When the (0001) surface of Hf6FePb2 (P-62m) is calculated with DFT-r2SCAN (remark: on (0001), O next to Hf, H to Fe and Hf), the barrier to splitting adsorbed H2O in r2SCAN is 0.08 eV, the transition-state energy for splitting H2O in r2SCAN is -1.044 eV and the energy of H2O's fragments side by side in r2SCAN is -3.04 eV.